Simulation summary

iron chromium oxide FeCrO₃ (R3c, rhombohedral) by r2SCAN+U, by a search for non-collinear orders => net moment with spins free to turn 0.00 μB per formula unit
monoclinic wolframite-type CuO₄W by r2SCAN+U, by a search for non-collinear orders => net moment with spins free to turn 0.00 μB per formula unit
ZrMn2GaGe (I4mm) by r2SCAN, by a search for non-collinear orders => net moment with spins free to turn 3.79 μB per formula unit